Calculated properties

r²SCAN predicts that Nb3NiN [Cmcm] has a total magnetic moment of 0.33 μB/formula unit.
r²SCAN predicts that Sr2HgMoO6 [C2/m] has a magnetic moment per formula unit of 0.00 μB.
r²SCAN predicts that MnCu5Zn8 [C2] has a total magnetic moment of 4.21 μB/formula unit.
r²SCAN gives NaMnTiF6 [P321] (remark: the magnetic order is undecided) a net moment per formula unit of 0.67 μB.
r2SCAN+U gives Cs5Fe3O6 [P2_12_12_1] a total spin moment per formula unit of 3.00 μB.
DFT-LDA gives Li2MgCoN2 [R3m] (remark: not the ground state) a total spin moment of 1.63 μB/formula unit.
r²SCAN predicts that Gd2MnTe4 [Fd-3m] has a total magnetic moment of 19.00 μB per formula unit.
HSE predicts that Hf4VCN4 [I4mm] (remark: another spin order may be lower) has a magnetic moment per formula unit of 2.46 μB.
PBEsol+SOC predicts that NbTi2O6 [P-31m] has a net moment per formula unit of 0.46 μB.
PBE0 gives Sr3Hf2O7 [Ccce] a net magnetic moment of 0.00 μB per formula unit.
r²SCAN predicts that Mn4Al3GaGe4 [I4mm] (remark: another spin order may be lower) has a magnetic moment of 9.48 μB/formula unit.
GGA-PBEsol gives Ni2AgPt4 [Imm2] (remark: another spin order may be lower) a magnetic moment of 2.40 μB/formula unit.
r²SCAN predicts that Na2MgMoO5 [P4/nmm] has a net moment per formula unit of 0.00 μB.
r2SCAN+rVV10 gives ZrSnO3 [R-3] a total magnetic moment of 0.00 μB per formula unit.
GGA-PBE gives Cu3Co [Fm-3m] (remark: not the ground state) a net moment of 1.42 μB/formula unit.
LDA+U gives H2FeO2 [P-3m1] (remark: other calculations of this phase find no net moment) a magnetic moment of 4.0 μB per formula unit.